With r2SCAN+rVV10, we obtain for BaAu2Bi2 [I4/mmm] an energy above the convex hull of 34 meV/atom, a cohesion energy of 3.53 eV atom⁻¹, a density of states at the Fermi energy of 0.49 per eV per atom, a band-structure Sommerfeld coefficient γ<sub>band</sub> of 5.75 mJ/(mol K²), a calculated density of 11.06 g/cm³ and an energy of formation including the spin-orbit interaction of -0.520 eV atom⁻¹.
Calculations on SrPd<sub>4</sub>Sn<sub>4</sub> [I4/m] with r²SCAN yield an energy above the convex hull of 94 meV/atom, a cohesion energy of 4.02 eV atom⁻¹, a density of states at the Fermi energy of 0.18 per eV per atom, a band-structure Sommerfeld coefficient γ<sub>band</sub> of 3.87 mJ/(mol K²), a calculated density of 7.68 g/cm³ and an energy of formation including the spin-orbit interaction of -0.539 eV atom⁻¹.
Calculations on LaCuIn<sub>5</sub> [P4/mmm] with r²SCAN yield an energy above the convex hull of 25 meV/atom, a cohesion energy of 3.18 eV atom⁻¹, a density of states at the Fermi energy of 0.43 per eV per atom, a band-structure Sommerfeld coefficient γ<sub>band</sub> of 7.07 mJ/(mol K²) and a calculated density of 7.52 g/cm³.
Calculations on HfZrCSe [P-6m2] with r²SCAN yield an energy above the convex hull of 0.0 meV/atom, a cohesion energy of 6.90 eV atom⁻¹, a density of states at the Fermi energy of 0.16 per eV per atom, a band-structure Sommerfeld coefficient γ<sub>band</sub> of 1.48 mJ/(mol K²), a calculated density of 9.26 g/cm³ and an energy of formation including the spin-orbit interaction of -1.349 eV atom⁻¹.